{"formula": "Na6OSe2", "sg": "#164", "xc": "r2SCAN", "formation energy relative to the convex hull [meV/atom]": 47, "cohesive energy Ec [eV/atom]": 2.84, "density [g cm⁻³]": 2.88}